formula, symmetry, system, experiment, method, remark, calculated band gap [eV]
GeS2, P21/c, on the lattice of SiS2, unstrained GeS2 (phase not stated): band gap 3.4 eV, MVS, -, 3.16
Rh4Pt4Sb, #139, -, -, r2SCAN, -, 0.00
V2MoGe, #131, -, -, r2SCAN, -, 0.00
MoPt5(10-10) slab, #189, d_slab = 12.4 Å, -, HSE06, -, 0.00
LiNbCoAl, P4/nmm, -, -, r2SCAN, -, 0.00
YbCoH3, #221, -, -, HSE06, -, 2.69
K2Au2TiSe4, C222, -, -, B3PW91, -, 1.97
Ni2CoS6, #12, -, -, r2SCAN+rVV10, -, 0.00
Na6FeH8, #225, -, -, HSE06, -, 2.60
Rb2PrSbSe4, P21/m, -, -, HSE06, 4f levels left out, 1.26
CdSiTe3, #12, -, -, G0W0 with spin-orbit coupling, -, 0.96
(ClF2)(AsF6), C2/c, -, -, HSE06, -, 5.71
BaPtAsO6, #149, -, -, HSE06, -, 0.94
VTe4At, #2, -, -, r2SCAN+rVV10, -, 0.38
rock-salt AlN, -, -, "AlN (wurtzite, P63mc): band gap 6.2 eV (300 K, direct)", HSE06, -, 6.08
V5InC2, Immm, -, -, HSEsol, -, 0.00
PtAgSb, #216, -, -, HSE06, -, 0.00
SrCaI4, P2/m, -, -, HSE06+D3, -, 4.70
LiNbS2, P-6m2, -, -, LDA, -, 0.39
LuCrB4, #55, -, -, HSE06, -, 0.00
CrB3, #166, -, -, HSEsol, -, 0.00
Nb5V, #65, -, -, HSE06, -, 0.00
Zr2TiSe3Te3, P3m1, -, -, HSE06, -, 0.00
Cs2(AsF6)F2, #12, -, -, r2SCAN, -, 2.44